DFT results

Within HSE06, Sn on Hf's site next to interstitial N in monoclinic HfO2 (space group P21/c) (remark: Sn_Hf–N_i(+5) may not be converged; shallow levels aren't counted) is found to have an upper limit of the stable charge-state range of 5 e.
The La-Ti pair (LaZr–TiZr) in monoclinic ZrO$_{2}$ was studied in HSE06 (remark: the host may rearrange around La_Zr–Ti_Zr(+2); shallow levels aren't counted), where its upper limit of the stable charge-state range equals 2 e.